Computed values

When In3LaS6 (#11) is calculated with r2SCAN+rVV10, harmonic, the ratio of the lowest phonon gap's upper edge to its lower (1 if there is no gap) by r2SCAN is 1, the zero-point energy by r2SCAN is 34.3 meV per atom and the vibrational entropy at 298 K by r2SCAN is 325 J/(mol K).

When SnGe2Si (P-4m2) is calculated with r2SCAN, harmonic, the ratio of the lowest phonon gap's upper edge to its lower (1 if there is no gap) by r2SCAN is 1.28, the zero-point energy by r2SCAN is 37.7 meV per atom, the vibrational entropy at 298 K by r2SCAN is 124.0 J/(mol K) and the harmonic heat capacity per volume at 298 K by r2SCAN is 1.519 MJ/(m³·K).

When ZrTc2 (Fd-3m) is calculated with r2SCAN, harmonic, the ratio of the lowest phonon gap's upper edge to its lower (1 if there is no gap) by r2SCAN is 1, the zero-point energy by r2SCAN is 28.0 meV per atom and the vibrational entropy at 298 K by r2SCAN is 105.0 J/(mol K).

We ran r2SCAN, harmonic on Ti3GaC2 (P63/mmc) (element: Ga) and found that its ratio of the lowest phonon gap's upper edge to its lower (1 if there is no gap) by r2SCAN is 1.35, its zero-point energy by r2SCAN is 69.0 meV per atom, its vibrational entropy at 298 K by r2SCAN is 109.2 J/(mol K), its mean frequency of Ga's vibrations by r2SCAN is 129 cm⁻¹, its mean force constant of Ga by r2SCAN is 80 N/m and its root-mean-square displacement of Ga along one axis at 0 K by r2SCAN is 0.0462 Å.

We ran r2SCAN+rVV10, harmonic on PTiV (#62) and found that its ratio of the lowest phonon gap's upper edge to its lower (1 if there is no gap) by r2SCAN is 1, its zero-point energy by r2SCAN is 55.0 meV per atom and its vibrational entropy at 298 K by r2SCAN is 58.5 J/(mol K).

When C2SiTa4 (#63) (element: Ta) is calculated with r2SCAN, harmonic, the ratio of the lowest phonon gap's upper edge to its lower (1 if there is no gap) by r2SCAN is 1.35, the zero-point energy by r2SCAN is 57.7 meV per atom, the vibrational entropy at 298 K by r2SCAN is 170.8 J/(mol K), the mean frequency of Ta's vibrations by r2SCAN is 148 cm⁻¹, the mean force constant of Ta by r2SCAN is 281 N/m and the root-mean-square displacement of Ta along one axis at 0 K by r2SCAN is 0.0271 Å.

We ran r2SCAN, harmonic on KNa8O3S9V3 (#36) and found that its ratio of the lowest phonon gap's upper edge to its lower (1 if there is no gap) by r2SCAN is 1.26, its zero-point energy by r2SCAN is 42.8 meV per atom and its vibrational entropy at 298 K by r2SCAN is 737 J/(mol K).

When Ba2Sn2Bi (Cmmm) is calculated with r2SCAN, harmonic, the ratio of the lowest phonon gap's upper edge to its lower (1 if there is no gap) by r2SCAN is 1.28, the zero-point energy by r2SCAN is 14.2 meV per atom and the vibrational entropy at 298 K by r2SCAN is 262.5 J/(mol K).

When Al2CaO4 (#63) is calculated with r2SCAN, harmonic, the ratio of the lowest phonon gap's upper edge to its lower (1 if there is no gap) by r2SCAN is 1, the zero-point energy by r2SCAN is 79.8 meV per atom and the vibrational entropy at 298 K by r2SCAN is 95.2 J/(mol K). In the lab, Al2CaO4 (P21/c) shows a standard entropy of 114.22 J/(mol K) (298 K).

When CuLa4Sb4 (#121) is calculated with r2SCAN, harmonic, the ratio of the lowest phonon gap's upper edge to its lower (1 if there is no gap) by r2SCAN is 1.09, the zero-point energy by r2SCAN is 19.9 meV per atom and the vibrational entropy at 298 K by r2SCAN is 387.0 J/(mol K).

We ran r2SCAN, harmonic on B7Ir2Os5 (#187) and found that its ratio of the lowest phonon gap's upper edge to its lower (1 if there is no gap) by r2SCAN is 1.92, its zero-point energy by r2SCAN is 69.5 meV per atom and its vibrational entropy at 298 K by r2SCAN is 269 J/(mol K).

When OSc (#59) is calculated with r2SCAN, harmonic, the ratio of the lowest phonon gap's upper edge to its lower (1 if there is no gap) by r2SCAN is 1, the zero-point energy by r2SCAN is 59.2 meV per atom and the vibrational entropy at 298 K by r2SCAN is 38.4 J/(mol K).

When O6Sn2Zr (#65) is calculated with r2SCAN, harmonic, the ratio of the lowest phonon gap's upper edge to its lower (1 if there is no gap) by r2SCAN is 1, the zero-point energy by r2SCAN is 69.3 meV per atom and the vibrational entropy at 298 K by r2SCAN is 162.0 J/(mol K).

We ran r2SCAN, harmonic on Au2Cd3K (#191) and found that its ratio of the lowest phonon gap's upper edge to its lower (1 if there is no gap) by r2SCAN is 1, its zero-point energy by r2SCAN is 16.0 meV per atom and its vibrational entropy at 298 K by r2SCAN is 303.6 J/(mol K).

When As4CdGa2Ge (#121) is calculated with r2SCAN+rVV10, harmonic, the ratio of the lowest phonon gap's upper edge to its lower (1 if there is no gap) by r2SCAN is 1, the zero-point energy by r2SCAN is 31.8 meV per atom and the vibrational entropy at 298 K by r2SCAN is 274.4 J/(mol K).

When GeO6SrTe (#149) is calculated with r2SCAN, harmonic, the ratio of the lowest phonon gap's upper edge to its lower (1 if there is no gap) by r2SCAN is 1.12, the zero-point energy by r2SCAN is 73.6 meV per atom and the vibrational entropy at 298 K by r2SCAN is 162.0 J/(mol K).

We ran harmonic phonons (r2SCAN, with PBEsol's Born charges) on Gd2O7Zr2 pyrochlore and found that its ratio of the lowest phonon gap's upper edge to its lower (1 if there is no gap) by r2SCAN is 1.05, its zero-point energy by r2SCAN is 58.9 meV per atom, its vibrational entropy at 298 K by r2SCAN is 253 J/(mol K) and its harmonic heat capacity at 298 K by r2SCAN is 220 J/(mol K).

When NZnZr2 (#63) is calculated with r2SCAN, harmonic, the ratio of the lowest phonon gap's upper edge to its lower (1 if there is no gap) by r2SCAN is 1.54, the zero-point energy by r2SCAN is 45.7 meV per atom and the vibrational entropy at 298 K by r2SCAN is 108.4 J/(mol K).

We ran r2SCAN, harmonic on Sr3CaO4 (Pm-3m) and found that its ratio of the lowest phonon gap's upper edge to its lower (1 if there is no gap) by r2SCAN is 1, its zero-point energy by r2SCAN is 43.0 meV per atom and its vibrational entropy at 298 K by r2SCAN is 213.6 J/(mol K).

We ran r2SCAN, harmonic on Ta16C8SbAs7 (P-6m2) and found that its ratio of the lowest phonon gap's upper edge to its lower (1 if there is no gap) by r2SCAN is 2.07, its zero-point energy by r2SCAN is 49.2 meV per atom and its vibrational entropy at 298 K by r2SCAN is 861 J/(mol K).

When Ba12Hf6O36TiZr5 (#47) is calculated with r2SCAN, harmonic, the ratio of the lowest phonon gap's upper edge to its lower (1 if there is no gap) by r2SCAN is 1.02, the zero-point energy by r2SCAN is 52.5 meV per atom and the vibrational entropy at 298 K by r2SCAN is 1518 J/(mol K).

When Pt16S15Sn16 (#146) is calculated with r2SCAN, harmonic, the ratio of the lowest phonon gap's upper edge to its lower (1 if there is no gap) by r2SCAN is 1.11, the zero-point energy by r2SCAN is 33.6 meV per atom and the vibrational entropy at 298 K by r2SCAN is 1523 J/(mol K).

When O8Pa3Tl (#166) is calculated with r2SCAN+rVV10, harmonic, the ratio of the lowest phonon gap's upper edge to its lower (1 if there is no gap) by r2SCAN is 1.08, the zero-point energy by r2SCAN is 55.0 meV per atom and the vibrational entropy at 298 K by r2SCAN is 307 J/(mol K).

We ran r2SCAN, harmonic on WSi (P4/nmm) and found that its ratio of the lowest phonon gap's upper edge to its lower (1 if there is no gap) by r2SCAN is 1.3, its zero-point energy by r2SCAN is 46.3 meV per atom and its vibrational entropy at 298 K by r2SCAN is 48.8 J/(mol K).